| crystal | space group | system | theory | remark | result |
|---|---|---|---|---|---|
| In₂SnO₅ | Cmcm | Sb replacing Sn (Sb_Sn) | DD-RSH-CAM | - | (0/+) level relative to the valence band maximum 4.22 eV; (0/+) level's depth below the conduction band minimum 0.03 eV |
| Y₄FeZn | C2/c | - | r²SCAN | - | formation energy per atom 0.0 eV atom⁻¹ |
| Pbam Bi₂Al₄O₉ (001) covered by P4/mmm MnGa (001), fit 2 | - | - | r²SCAN+rVV10 | - | shortest interatomic distance across the interface 1.85 angstrom |
| Ba₂AuIn₃Sn₄ | P-4m2 | - | r²SCAN | - | theoretical density 7.10 g/cc |
| TlCuHfSe₃ | Cmcm | - | r²SCAN | - | Fröhlich coupling constant α for electrons 1.76; conduction-band polaron binding energy 31 meV; conduction-band polaron mass 0.85 m_0; αh 1.74; h⁺ polaron binding energy 30 meV; polaron-renormalized hole effective mass 0.77 m_0 |
| Sr₂BiFeO₆ | P2₁/c | - | r²SCAN+U and HSE06 | - | ion-clamped dielectric constant 5.20; ionic permittivity 18.0; refractive index 2.28; birefringence 0.047; electronic zero-frequency reflectivity R(0) 0.152; electronic polarizability 18.5 Å³ per formula unit |
| GdFeO3-type BiRhO₃ | - | - | r²SCAN + SOC | The undoped crystal's own electrons and holes change the coefficient by 10 μV/K or more up to 10¹⁹ per cm³ at 600 K and up to 10²⁰ at 900 K, and the second set's often at heavier doping and lower temperature too. Those values, of which some even have their sign reversed, hang on the gap, and on giving electrons and holes the same relaxation time. r2SCAN usually makes a gap too narrow. HSE06 gives these bands a gap of 1.65 eV | relaxation-time-normalized electrical conductivity of the undoped crystal parallel to the c axis at room temperature 4.5e-05 ×10¹⁸ per Ω m s; relaxation-time-normalized electrical conductivity of the undoped crystal parallel to the c axis at 600 K 0.042 ×10¹⁸ per Ω m s; relaxation-time-normalized electrical conductivity of the undoped crystal parallel to the c axis at 900 K 0.51 ×10¹⁸ per Ω m s |
| Au₈Sb | I4/mmm | - | r²SCAN | - | volume per atom 18 Å³ per atom |
| Ca₄Sb₃ | Pbam | - | r²SCAN+rVV10 | - | average Bader charge of Ca 1.39 e; average Bader charge of Sb -1.85 e |
| NaGe₂ | C2/m | - | r²SCAN | - | calculated bandgap 0.1 eV |
| SnWSe₄ | P2/m | - | rVV10 | - | incompressibility 38 GPa |
| Ti3Pd7 | C2/m | (100) surface, 6.9 Å film | HSE | - | average DOS within approximately ±0.2 eV of the Fermi level 0.538 states/eV per atom |